Computed values

Formula; Symmetry; System; Functional; Remark; Result
delta′-dititanium nitride; -; -; r²SCAN; -; "hyperbolic window width ΔE 0.00 eV; chroma √(a*² + b*²) 1; lightness L* 78; CIELAB a* 0.00; b* (yellowness/blueness) 1; minimum plasma energy over polarizations 2.72 eV"
silver magnesium sulfide AgMg5S6; C2/m; -; r²SCAN; -; stiffness matrix element C46 1.1 GPa
Cu2CdGeSe3S; Cm; -; r²SCAN; without LO-TO splitting; top zone-centre optical mode 337 cm^-1
PbAs2O4; P21/c; at 300 K; r²SCAN; -; "ω at 50% κ_ph accumulation 23 cm^-1; ω at 90% κ_ph accumulation 231 cm^-1"
Fe3Pa(BO3)4; P1; -; r2SCAN+U; -; "energy above hull (E_hull) 73 meV atom⁻¹; ρ 5.11 g/cm³; SOC-corrected formation energy -2.490 eV per atom"
CsCu2ICl2; P21/m; electrons; HSE06 + spin-orbit coupling; -; "thermopower at 600 K for a doping level of 1e+18 cm⁻³ -466 μV K⁻¹; thermopower at 600 K for a doping level of 1e+19 cm⁻³ -271 μV K⁻¹; thermopower at 600 K for a doping level of 1e+20 cm⁻³ -106 μV K⁻¹"
Ca6GeO8; Fm-3m; -; r²SCAN; -; "pressure coefficient dω/dp of the highest optical phonon 3.1 cm-1/GPa; Grüneisen parameter γ_i of the highest-wavenumber mode 0.68; minimum mode Grüneisen parameter for frequencies at or above 50 cm-1 0.68; K_0 116 GPa"
Mn3HgS3Te; Pmm2; at the lattice parameters of Mg3HgS3Te; SevenNet-0 (machine-learned potential); -; lowest zone-centre optic mode frequency (negative when imaginary) 30.75 cm^-1